Calculated properties

Task: estimate the PBEsol result for FePt2Sb [I4/mmm] (remark: another spin order may be lower).
Answer: magnetic moment 2.90 μB/formula unit

Q: What does r2SCAN give for Ca2Cu [I4/mmm]?
A: The net moment per formula unit is 0.00 μB.

Q: What does HSE06 give for monoclinic InGaCuO₄ [Cm] (remark: another spin order may be lower)?
A: The M_tot is 1.00 μB per formula unit.

Q: What does HSE12s give for orthorhombic Fe₃GaN [Cmcm] (remark: doubtful: it relaxed to a cell whose proportions differ from the given one's by over 8%)?
A: The magnetic moment is 9.99 μB/formula unit.

Task: estimate the r2SCAN result for HfFeIr2Co2Al2 [P-4m2] (remark: another spin order may be lower).
Answer: total spin moment 6.0 μB per formula unit

Q: What does r²SCAN+rVV10 give for tetragonal LaAgSe₂ [P4̄2₁m]?
A: The magnetic moment per formula unit is 0.00 μB.

Task: estimate the r²SCAN+rVV10 result for tetragonal MnSbO₄ [I4₁md].
Answer: magnetic moment 4.00 μB/formula unit

Q: What does r²SCAN+U give for monoclinic Li₅Fe₃O₈ [C2]?
A: The total magnetic moment per formula unit is 3.00 μB.

Q: What does r2SCAN give for orthorhombic Y₆Ag₂In [Immm]?
A: The magnetic moment per formula unit is 0.00 μB.

Q: What does r2SCAN give for tetragonal MgFeAs [P4/nmm]?
A: The magnetic moment is 0.00 μB per formula unit.

Task: estimate the r²SCAN+rVV10 result for tetragonal MgHgSi₂As₄ [I4̄].
Answer: total magnetic moment 0.00 μB per formula unit

Task: estimate the PBE+U result for CdFe2B2O7 [R-3c].
Answer: magnetic moment 0.00 μB per formula unit

Q: What does r2SCAN give for tetragonal MnFe₂Ni₉ [P4/mmm]?
A: The total spin moment per formula unit is 16.29 μB.

Task: estimate the r²SCAN+U+rVV10 result for orthorhombic BiGaO₃ [Pca2₁].
Answer: total spin moment per formula unit 0.00 μB

Q: What does r2SCAN give for monoclinic MnRuIr₄ [P2/m] (remark: another spin order may be lower)?
A: The total magnetic moment is 2.48 μB per formula unit.

Q: What does HISS give for monoclinic Fe₂Pt₂Pd₅ [C2/m]?
A: The net magnetic moment is 9.35 μB/formula unit.

Task: estimate the r2SCAN result for trigonal Sc₃TiC₂ [P3̄m1] (remark: the magnetic order is undecided).
Answer: magnetic moment per formula unit 0.00 μB

Task: estimate the r2SCAN result for hexagonal ErCo₃Ni₂ [P6/mmm] (remark: 4f moments left out).
Answer: total spin moment 5.8 μB per formula unit

Task: estimate the r2SCAN result for Cs3OF [R-3].
Answer: total magnetic moment 0.00 μB/formula unit

Q: What does r2SCAN give for orthorhombic LaYGa₂O₆ [Ibca]?
A: The net moment per formula unit is 0.00 μB.

Q: What does r²SCAN+U give for Cs2NpB2O7 [C2/c]?
A: The magnetic moment per formula unit is 1.00 μB.

Task: estimate the HSE06 result for orthorhombic La₃FeO₆ [Cmc2₁].
Answer: total magnetic moment 5.0 μB per formula unit

Task: estimate the PBEsol result for tetragonal KCuCrN₂ [P4̄m2] (remark: another spin order may be lower).
Answer: total magnetic moment 1.95 μB/formula unit

Q: What does r2SCAN give for triclinic Na₃Mn₂FeO₆ [P1̄]?
A: The net magnetic moment is 0.00 μB per formula unit.